GGA-PBEsol run on Ti₄CP₂N in P-3m1, No. 164 finished: conventional cell volume = 96.28 Å³, number of formula units Z = 1, volume per atom = 12.04 Å³